First-principles data

Task: estimate the HSE06 result for HgCaCl₂ (R3̄m) (+3.38% shear strain between [0001] and [11-20]).
Answer: theoretical smallest direct gap 3.910 eV